Computed values

Compound  Symmetry  Functional  Result
Nb3Fe8Rh  No. 156  r2SCAN meta-GGA  free-carrier plasma frequency 2.03 eV; root-mean-square Fermi velocity 1.39 ×10⁵ m/s; ρ·λ 18.4 ×10⁻¹⁶ Ω m²; smallest principal plasma frequency 1.76 eV; plasma frequency along the direction where it is highest 2.15 eV; figure of merit ρλ along the optimal transport axis 16.5 ×10⁻¹⁶ Ω m²
V5Fe  No. 65  r2SCAN meta-GGA  R at λ = 450 nm 55 %; R at λ = 550 nm 63 %; R at λ = 633 nm 66 %; R at λ = 650 nm 66 %